{"compound": "V2HfScSi2", "space_group": "#164", "method": "r2SCAN", "net spin moment [μB per atom]": 0.00}
{"compound": "BiTl5O4", "space_group": "#12", "method": "optB86b-vdW", "net spin moment [μB per atom]": 0.00}